Task: estimate the DFT-LDA result for Sb₁₀Te₃ (space group R3̄m) (using the Bi₁₀Te₃ cell parameters).
Answer: calculated bandgap energy 0.0 eV

Q: What does r2SCAN meta-GGA give for Ca₃Nb₄O₁₂F₂ (space group R3̄m)?
A: The electron occupation of the 4d subshell per niobium atom is 2.5, the occupied Nb 4d band centre relative to the VBM is -3.77 eV, the electron occupation of the 2p subshell per oxygen atom is 4.9, the occupied O 2p band centre relative to the VBM is -2.30 eV, the electron occupation of the 2p subshell per fluorine atom is 5.8 and the occupied F 2p band centre relative to the VBM is -3.74 eV.

Q: What does SevenNet-l3i5 (machine-learned potential) give for Cr2TiTa2C5 (space group R3m) (remark: without LO-TO splitting)?
A: The highest phonon wavenumber at q = 0 (without LO–TO splitting) is 669 cm-1.

Q: What does HSE06+SOC give for SrMg₃Si₂ (space group C2/m)?
A: The intrinsic Seebeck coefficient at room temperature with DOS scattering is -4 μV/K, the intrinsic Seebeck coefficient at 600 K with DOS scattering is 3 μV/K and the intrinsic Seebeck coefficient at 900 K with DOS scattering is 8 μV/K.

Q: What does r2SCAN with HSE06 band edges give for O vacancy in 2H-YCuO2 (space group P63/mmc) (remark: further charges may be stable)?
A: The luminescence band width at room temperature for capture of an electron by the defect with charge +1 is 0.51 eV.

Q: What does HSE06 hybrid DFT give for Ti₂NbSb (110) (space group P4/mmm) (slab thickness = 9.7 Å)?
A: The electronic density of states near the Fermi level (within about 0.2 eV) is 0.595 states/eV per atom.

Task: estimate the DFT (PBEsol) result for VTaNb (space group P3m1).
Answer: C13 158.6 GPa, C33 262.4 GPa, C44 55.82 GPa, directionally averaged bare plasma frequency 6.243 eV, bare in-plane plasma frequency ω_p,ab 6.075 eV and Drude plasma frequency for light polarized along c 6.565 eV

Task: estimate the r2SCAN meta-GGA result for LaNi₂Ga₂ (space group P4/nmm).
Answer: EFG V_zz (La) 1.48 ×10²¹ V/m², η of the EFG at La 0.00, absolute value of the nuclear quadrupole coupling constant of lanthanum 7.37 MHz and maximum lanthanum nuclear quadrupole resonance (NQR) frequency 1.58 MHz

Q: What does r2SCAN meta-GGA give for MoCrRh4 (space group Amm2)?
A: The net magnetic moment μ is 0.0 μB per atom.

Task: estimate the DFT (PBEsol) result for Lu₃Ni₂O₆ (space group I4/mmm).
Answer: volume per atom 11 A^3/atom

Task: estimate the HSE06 hybrid DFT result for the (As_{Si} + Va_{Si}) complex in diamond cubic Si.
Answer: pair binding energy (As_{Si}• + Va_{Si}× -> (As_{Si}–Va_{Si})•, energy released on pairing) 0.84 eV and pair binding energy (As_{Si}• + Va_{Si}′ -> (As_{Si}–Va_{Si})×, energy released on pairing) 1.37 eV

Q: What does r2SCAN meta-GGA give for CaIn₂P₂ (space group P6₃/mmc)?
A: The static dielectric constant is 17.